Calculated properties

[r2SCAN] clinopyroxene CaZnGe2O6 (C2/c), at 300 K: frequency below which heat is carried in 100 nm grains (50%) = 79 cm-1, frequency below which heat is carried in 100 nm grains (90%) = 252 cm-1
[r2SCAN] S₅Y₂Zr (Pnma), at T = 300 K: frequency below which heat is carried in 100 nm grains (50%) = 66 cm-1, frequency below which heat is carried in 100 nm grains (90%) = 167 cm-1
[r2SCAN] AgCr₂O₈Y (I4̄), at T = 300 K: frequency below which heat is carried in 100 nm grains (50%) = 68 cm-1, frequency below which heat is carried in 100 nm grains (90%) = 329 cm-1
[r2SCAN] O₆RuSr₂Tb (P2₁/c), at T = 600 K: frequency below which heat is carried in 100 nm grains (50%) = 62 cm-1, frequency below which heat is carried in 100 nm grains (90%) = 207 cm-1
[r2SCAN] NaO₂Tb (I4₁/amd), at T = 300 K: frequency below which heat is carried in 100 nm grains (50%) = 109 cm-1, frequency below which heat is carried in 100 nm grains (90%) = 318 cm-1
[r2SCAN] 2-MnP₄ (P1̄), at T = 600 K: frequency below which heat is carried in 100 nm grains (50%) = 177 cm-1, frequency below which heat is carried in 100 nm grains (90%) = 296 cm-1
[r2SCAN] F₈Mg₂Pd (C2/m), at T = 600 K: frequency below which heat is carried in 100 nm grains (50%) = 76 cm-1, frequency below which heat is carried in 100 nm grains (90%) = 258 cm-1
[r2SCAN+rVV10] AuAsSe (Pca21), at 600 K: frequency below which heat is carried in 100 nm grains (50%) = 43 cm-1, frequency below which heat is carried in 100 nm grains (90%) = 87 cm-1
[r2SCAN] CeO₄Sr₂ (Pbam), at T = 600 K: frequency below which heat is carried in 100 nm grains (50%) = 77 cm-1, frequency below which heat is carried in 100 nm grains (90%) = 207 cm-1
[r2SCAN] Ba₃O₅SSc₂ (P4/mmm), at T = 300 K: frequency below which heat is carried in 100 nm grains (50%) = 111 cm-1, frequency below which heat is carried in 100 nm grains (90%) = 349 cm-1
[r2SCAN] BCaFrO₃ (P2₁3), at T = 300 K: frequency below which heat is carried in 100 nm grains (50%) = 33 cm-1
[r2SCAN+rVV10] Ba2SrCaSe4 (P2/m), at 300 K: frequency below which heat is carried in 100 nm grains (50%) = 60 cm-1, frequency below which heat is carried in 100 nm grains (90%) = 110 cm-1
[r2SCAN] La2OSeF2 (R-3m), at 300 K: frequency below which heat is carried in 100 nm grains (50%) = 73 cm-1, frequency below which heat is carried in 100 nm grains (90%) = 152 cm-1
[r2SCAN] O₁₂PtSc₆ (R3̄), at T = 600 K: frequency below which heat is carried in 100 nm grains (50%) = 83 cm-1, frequency below which heat is carried in 100 nm grains (90%) = 354 cm-1
[r2SCAN] spinel MgO₄Rh₂ (Fd3̄m), at T = 600 K: frequency below which heat is carried in 100 nm grains (50%) = 107 cm-1, frequency below which heat is carried in 100 nm grains (90%) = 222 cm-1
[r2SCAN] BO₄ScSr (Pnma), at T = 600 K: frequency below which heat is carried in 100 nm grains (50%) = 86 cm-1, frequency below which heat is carried in 100 nm grains (90%) = 254 cm-1